Compound, Symmetry, Method, Conventional cell volume (hexagonal axes) [Å³], Number of atoms in the cell
MgZn4O5, R3m, PBE, 370.5, 30